Simulation summary

Crystal  Space group  System  Theory  Remark  Result
amorphous SnO2–Ga2O3–In2O3 (83 mol% SnO2, 12.3 mol% Ga2O3, 4.7 mol% In2O3)  -  -  r2SCAN+rVV10  a learned potential made the glass; this method failed its lab check; its conductivities tend to be low  Allen–Feldman thermal conductivity κAF at T = 100 K 0.447 W m⁻¹ K⁻¹; Allen–Feldman thermal conductivity κAF at T = 150 K 0.601 W m⁻¹ K⁻¹; Allen–Feldman thermal conductivity κAF at T = 200 K 0.710 W m⁻¹ K⁻¹; Allen–Feldman thermal conductivity κAF at T = 250 K 0.787 W m⁻¹ K⁻¹; Allen–Feldman thermal conductivity κAF at T = 400 K 0.909 W m⁻¹ K⁻¹; Allen–Feldman thermal conductivity κAF at T = 500 K 0.946 W m⁻¹ K⁻¹
NbIr3Ba4O12  R-3m  -  r²SCAN  -  me* 0.71 m0
Tl2Ti  R-3m  double counting: fixed, bands: r2scan, kelvin: 600  r2SCAN+DMFT at 600 K with a fixed double counting, paramagnetic  -  Eg (DMFT, paramagnetic) 0.0 eV; m*/m_band (DMFT) 1.38; largest screened local moment along one axis from paramagnetic DMFT 0.40 Bohr magnetons; highest DMFT-calculated instantaneous local moment along the quantization axis 1.70 Bohr magnetons
Ni3S2 (10-11) on top of ErSb (100)  -  -  r2SCAN+rVV10  -  interfacial work of separation 1.10 J m⁻²; minimum interfacial distance 2.51 angstrom; work function difference (Ni3S2 minus ErSb) 0.646 eV
CaNS3  R-3  -  HSE06+D3(BJ)  -  theoretical bandgap 0.00 eV
BiMoO4  Pnc2  -  r2SCAN+U  without LO-TO splitting  highest phonon wavenumber at q = 0 (without LO–TO splitting) 768 cm^-1
Bi2Ag2La  P4/nmm  -  r2SCAN+rVV10  -  magnetic moment per atom 0.00 Bohr magnetons per atom
rhombohedral YOF  R-3m  interstitial Mo, in the growth that favours it most  r2SCAN with HSE06 band edges  further charges may be stable  E_form at the VBM (q = 0) 7.21 eV